## Ga2ZnPtCa (space group Imm2, #44)
r²SCAN results
optical absorption per unit volume of a small spherical particle in water between 400 and 700 nm: 21 μm²/μm³
optical absorption per unit volume of a small spherical particle in water between 700 and 1350 nm: 4.6 μm²/μm³

## B2 IrAl (space group Pm-3m)
PBEsol + SOC results
T_c (μ* = 0.10): 0.00 K
T_c (μ* = 0.16): 0.00 K

## In2Sc3Te6 (space group C2/m, #12)
r2SCAN+rVV10 results
3d orbital population per Sc atom (occupied states): 1.7
centroid of the occupied Sc 3d PDOS (E_F = 0): -2.29 eV
5s orbital population per In atom (occupied states): 1.6
centroid of the occupied In 5s PDOS (E_F = 0): -3.74 eV
5p orbital population per In atom (occupied states): 1.3
5s orbital population per Te atom (occupied states): 1.7

## PdRuNb14 (space group Cmmm, #65)
r²SCAN results
average Bader charge of Nb: 0.19 e
average Bader charge of Ru: -1.36 e
average Bader charge of Pd: -1.28 e

## InCo2Zr2 (space group P4/mbm, #127), dilute Sn dopant
r²SCAN results
remark: it replaces In; with a chemical potential of -0.47 eV for the replaced atom
solution energy E_sol (elemental solute reference): -0.82 eV

## Rh2CrV (space group P4/mmm, #123)
r²SCAN results
reflectivity for light of wavelength 450 nm: 67 %
reflectivity for light of wavelength 550 nm: 68 %
reflectivity for light of wavelength 633 nm: 69 %
reflectivity for light of wavelength 650 nm: 69 %

## Cu4Ag3 (space group I4/mmm, #139)
MACE-MPA-0 (machine-learned potential) results
lowest optical phonon frequency at Γ (imaginary shown as negative): 62.76 1/cm

## Ir2ScHf (space group P4/mmm, #123)
MS-B86bl results
computed energy gap: 0.00 eV

## ZnNi2Zr (space group P63/mmc, #194)
r²SCAN results
ΔH_f: -0.43 eV atom⁻¹

## ZrTl2I5Cl (space group I4mm, #107)
r2SCAN+rVV10 results
ΔH_f: -1.04 eV atom⁻¹

## CuMgSe2O6 (space group C2/m, #12)
r2SCAN + SOC results
orbital magnetic moment of copper with spins along [−0.01 1 −0.03]: 0.023 μB
orbital magnetic moment of copper with spins along [0.18 0.04 1]: 0.024 μB

## NbK3O4 (space group I-42m, #121)
SevenNet-l3i5 (machine-learned potential) results
remark: without LO-TO splitting
highest phonon wavenumber at q = 0 (without LO–TO splitting): 786 1/cm